First-principles data

## lithium niobate-type ZnGeO₃
DFT (r2SCAN) results
bulk over shear modulus: 1.96
longitudinal sound speed: 7.63 km/s
transverse sound speed: 4.20 km/s
mean sound speed: 4.68 km/s
Debye temperature: 659 K
minimum lattice thermal conductivity: 2.0 W/(m K)

## orthorhombic Gd₂TiO₅
DFT (r2SCAN) results
bulk over shear modulus: 2.12
longitudinal sound speed: 5.65 km/s
transverse sound speed: 3.04 km/s
mean sound speed: 3.39 km/s
Debye temperature: 425 K
minimum lattice thermal conductivity: 1.2 W/(m K)

## Ba₂Co(SeO₃)₂Cl₂ (Pnnm, #58)
r²SCAN+U results
bulk over shear modulus: 2.18
longitudinal sound speed: 4.31 km/s
transverse sound speed: 2.30 km/s
mean sound speed: 2.57 km/s
Debye temperature: 293 K
minimum lattice thermal conductivity: 0.73 W/(m K)

## Er₅Mg₂₄ (I4̄3m, #217)
DFT (r2SCAN) results
remark: metallic, and in good metals electrons carry most of the heat
bulk over shear modulus: 1.76
longitudinal sound speed: 4.71 km/s
transverse sound speed: 2.68 km/s
mean sound speed: 2.98 km/s
Debye temperature: 307 K
minimum lattice thermal conductivity: 0.67 W/(m K)

## Zr₄RuZn₃ (P4/mmm, #123)
DFT (r2SCAN) results
remark: metallic, and in good metals electrons carry most of the heat
bulk over shear modulus: 2.34
longitudinal sound speed: 5.18 km/s
transverse sound speed: 2.70 km/s
mean sound speed: 3.03 km/s
Debye temperature: 343 K
minimum lattice thermal conductivity: 0.86 W/(m K)

## Sr₃CaPtO₆ (R3̄c, #167)
DFT (r2SCAN) results
bulk over shear modulus: 1.79
longitudinal sound speed: 5.60 km/s
transverse sound speed: 3.17 km/s
mean sound speed: 3.52 km/s
Debye temperature: 432 K
minimum lattice thermal conductivity: 1.1 W/(m K)

## Co₃Se₈ (R3̄, #148)
DFT (r2SCAN) results
remark: metallic, and in good metals electrons carry most of the heat
bulk over shear modulus: 1.50
longitudinal sound speed: 4.78 km/s
transverse sound speed: 2.84 km/s
mean sound speed: 3.15 km/s
Debye temperature: 356 K
minimum lattice thermal conductivity: 0.84 W/(m K)

## Mg₂NbNi₉ (P4/mmm, #123)
DFT (r2SCAN) results
remark: metallic, and in good metals electrons carry most of the heat
bulk over shear modulus: 1.93
longitudinal sound speed: 6.08 km/s
transverse sound speed: 3.37 km/s
mean sound speed: 3.75 km/s
Debye temperature: 490 K
minimum lattice thermal conductivity: 1.4 W/(m K)

## VRh₄Zn₃ (Pmmm, #47)
DFT (r2SCAN) results
remark: metallic, and in good metals electrons carry most of the heat
bulk over shear modulus: 2.82
longitudinal sound speed: 5.41 km/s
transverse sound speed: 2.65 km/s
mean sound speed: 2.98 km/s
Debye temperature: 374 K
minimum lattice thermal conductivity: 1.1 W/(m K)

## MgCr₃O₉ (Cc, #9)
r²SCAN+U results
bulk over shear modulus: 1.16
longitudinal sound speed: 4.32 km/s
transverse sound speed: 2.74 km/s
mean sound speed: 3.01 km/s
Debye temperature: 361 K
minimum lattice thermal conductivity: 0.89 W/(m K)

## Nb3WSe8 (Cm)
r²SCAN+rVV10 results
bulk over shear modulus: 1.59
longitudinal sound speed: 3.53 km/s
transverse sound speed: 2.06 km/s
mean sound speed: 2.29 km/s
Debye temperature: 244 K
minimum lattice thermal conductivity: 0.54 W/(m K)

## ScZrV₂O₆ (P1, #1)
r²SCAN+U results
bulk over shear modulus: 2.35
longitudinal sound speed: 7.71 km/s
transverse sound speed: 4.02 km/s
mean sound speed: 4.50 km/s
Debye temperature: 596 K
minimum lattice thermal conductivity: 1.7 W/(m K)

## TmMnO3 (P63cm)
r²SCAN+U results
bulk over shear modulus: 2.17
longitudinal sound speed: 6.16 km/s
transverse sound speed: 3.29 km/s
mean sound speed: 3.67 km/s
Debye temperature: 478 K
minimum lattice thermal conductivity: 1.4 W/(m K)

## Y₆Bi₂As₃Te (C2/m, #12)
r²SCAN+rVV10 results
remark: metallic, and in good metals electrons carry most of the heat
bulk over shear modulus: 1.53
longitudinal sound speed: 4.55 km/s
transverse sound speed: 2.69 km/s
mean sound speed: 2.98 km/s
Debye temperature: 295 K
minimum lattice thermal conductivity: 0.61 W/(m K)

## LaSiO₃F (P6̄2c, #190)
DFT (r2SCAN) results
bulk over shear modulus: 2.41
longitudinal sound speed: 5.98 km/s
transverse sound speed: 3.09 km/s
mean sound speed: 3.46 km/s
Debye temperature: 437 K
minimum lattice thermal conductivity: 1.2 W/(m K)

## LaPd₄Pt₂ (I4/mmm, #139)
DFT (r2SCAN) results
remark: metallic, and in good metals electrons carry most of the heat
bulk over shear modulus: 3.53
longitudinal sound speed: 4.17 km/s
transverse sound speed: 1.89 km/s
mean sound speed: 2.13 km/s
Debye temperature: 245 K
minimum lattice thermal conductivity: 0.66 W/(m K)

## C12H15ClN2OS (P-1)
r²SCAN+rVV10 results
bulk over shear modulus: 2.37
longitudinal sound speed: 3.62 km/s
transverse sound speed: 1.88 km/s
mean sound speed: 2.11 km/s
Debye temperature: 292 K
minimum lattice thermal conductivity: 0.89 W/(m K)

## Ca4Pd2AgAu (R-3m)
DFT (r2SCAN) results
remark: metallic, and in good metals electrons carry most of the heat
bulk over shear modulus: 2.39
longitudinal sound speed: 3.65 km/s
transverse sound speed: 1.89 km/s
mean sound speed: 2.12 km/s
Debye temperature: 222 K
minimum lattice thermal conductivity: 0.51 W/(m K)

## Sc₃Ta₂C₄ (C2/m, #12)
DFT (r2SCAN) results
remark: metallic, and in good metals electrons carry most of the heat
bulk over shear modulus: 1.34
longitudinal sound speed: 6.63 km/s
transverse sound speed: 4.06 km/s
mean sound speed: 4.48 km/s
Debye temperature: 561 K
minimum lattice thermal conductivity: 1.4 W/(m K)

## MgHfZr₂N₄ (P2/m, #10)
DFT (r2SCAN) results
remark: metallic, and in good metals electrons carry most of the heat
bulk over shear modulus: 1.42
longitudinal sound speed: 7.61 km/s
transverse sound speed: 4.59 km/s
mean sound speed: 5.07 km/s
Debye temperature: 667 K
minimum lattice thermal conductivity: 1.8 W/(m K)

## LaMg₂PtAu (I4mm, #107)
DFT (r2SCAN) results
remark: metallic, and in good metals electrons carry most of the heat
bulk over shear modulus: 3.54
longitudinal sound speed: 3.56 km/s
transverse sound speed: 1.61 km/s
mean sound speed: 1.82 km/s
Debye temperature: 193 K
minimum lattice thermal conductivity: 0.48 W/(m K)

## Mg₂RuGa (P6₃/mmc, #194)
DFT (r2SCAN) results
remark: metallic, and in good metals electrons carry most of the heat
bulk over shear modulus: 2.32
longitudinal sound speed: 5.26 km/s
transverse sound speed: 2.76 km/s
mean sound speed: 3.08 km/s
Debye temperature: 353 K
minimum lattice thermal conductivity: 0.89 W/(m K)

## KTeOF₃ (P4₂/n, #86)
DFT (r2SCAN) results
bulk over shear modulus: 1.98
longitudinal sound speed: 3.27 km/s
transverse sound speed: 1.80 km/s
mean sound speed: 2.00 km/s
Debye temperature: 233 K
minimum lattice thermal conductivity: 0.58 W/(m K)

## WPd6Pt2 (C2/m)
DFT (r2SCAN) results
remark: metallic, and in good metals electrons carry most of the heat
bulk over shear modulus: 2.71
longitudinal sound speed: 4.71 km/s
transverse sound speed: 2.34 km/s
mean sound speed: 2.63 km/s
Debye temperature: 317 K
minimum lattice thermal conductivity: 0.86 W/(m K)

## BaLaAg₅Al₅ (Pmmm, #47)
DFT (r2SCAN) results
remark: metallic, and in good metals electrons carry most of the heat
bulk over shear modulus: 1.83
longitudinal sound speed: 4.64 km/s
transverse sound speed: 2.61 km/s
mean sound speed: 2.90 km/s
Debye temperature: 314 K
minimum lattice thermal conductivity: 0.72 W/(m K)

## BaSr3In2 (Pmc21)
DFT (r2SCAN) results
remark: metallic, and in good metals electrons carry most of the heat
bulk over shear modulus: 1.92
longitudinal sound speed: 2.83 km/s
transverse sound speed: 1.57 km/s
mean sound speed: 1.75 km/s
Debye temperature: 151 K
minimum lattice thermal conductivity: 0.28 W/(m K)

## Au2Se (Pn-3m)
r²SCAN+rVV10 results
bulk over shear modulus: 73.5
longitudinal sound speed: 2.72 km/s
transverse sound speed: 0.31 km/s
mean sound speed: 0.36 km/s
Debye temperature: 35 K
minimum lattice thermal conductivity: 0.20 W/(m K)

## BiPt₂O₆ (P3̄1m, #162)
DFT (r2SCAN) results
remark: metallic, and in good metals electrons carry most of the heat
bulk over shear modulus: 2.29
longitudinal sound speed: 4.78 km/s
transverse sound speed: 2.51 km/s
mean sound speed: 2.81 km/s
Debye temperature: 359 K
minimum lattice thermal conductivity: 1.0 W/(m K)

## LaRh₆As₄ (P6̄m2, #187)
DFT (r2SCAN) results
remark: metallic, and in good metals electrons carry most of the heat
bulk over shear modulus: 3.22
longitudinal sound speed: 5.14 km/s
transverse sound speed: 2.41 km/s
mean sound speed: 2.71 km/s
Debye temperature: 321 K
minimum lattice thermal conductivity: 0.87 W/(m K)

## La₂TaIr₄Si₃ (P4̄m2, #115)
DFT (r2SCAN) results
remark: metallic, and in good metals electrons carry most of the heat
bulk over shear modulus: 2.89
longitudinal sound speed: 4.63 km/s
transverse sound speed: 2.25 km/s
mean sound speed: 2.53 km/s
Debye temperature: 286 K
minimum lattice thermal conductivity: 0.73 W/(m K)

## BaRuZnGa₂ (P4/mmm, #123)
DFT (r2SCAN) results
remark: metallic, and in good metals electrons carry most of the heat
bulk over shear modulus: 1.93
longitudinal sound speed: 4.53 km/s
transverse sound speed: 2.50 km/s
mean sound speed: 2.79 km/s
Debye temperature: 293 K
minimum lattice thermal conductivity: 0.66 W/(m K)